DFT results

## manganese dioxide [Pnnm]
PET-OMat-S (machine-learned potential) results
unit-cell volume (Z = 2): 58.51 Å³
volume per atom: 9.751 Å³

## Ti5Bi2 [C2/m]
r2SCAN results
unit-cell volume: 266.7 Å³
number of atoms in the cell: 14

## Ca2AsI [R-3m]
PET-MAD-S 1.6 (machine-learned potential) results
unit-cell volume (hexagonal axes): 373.0 Å³
number of formula units Z: 3
volume per atom: 31.09 Å³

## Fe7Co4Ni3 [Pm]
EAM (force field) results
unit-cell volume: 159.2 Å³
number of formula units Z: 1

## Nb6CN5 [P-31m]
PET-MAD-S 1.6 (machine-learned potential) results
unit-cell volume: 129.7 Å³
number of formula units Z: 1
volume per atom: 10.81 Å³

## BiAsS3 [Pnma]
r2SCAN results
unit-cell volume (Z = 4): 494.2 Å³
volume per atom: 24.71 Å³

## CoRh3Pt2Al8 [Cm]
HSE06 results
unit-cell volume (Z = 2): 401.6 Å³

## TiTa3 [P4/mmm]
r2SCAN results
unit-cell volume (4 atoms): 70.98 Å³
volume per atom: 17.75 Å³

## Rb3Cr3Te5S [Cm]
PET-OMat-S (machine-learned potential) results
unit-cell volume: 714.4 Å³
number of atoms in the cell: 24

## V2WSi6 [C222]
PBEsol results
unit-cell volume (Z = 2): 229.8 Å³

## Ta4O9 [C2/c]
HSE06 results
unit-cell volume (Z = 4): 618.8 Å³

## Mg13GeO12 [R-3m]
PBEsol results
unit-cell volume (hexagonal axes, 78 atoms): 781.6 Å³
volume per atom: 10.02 Å³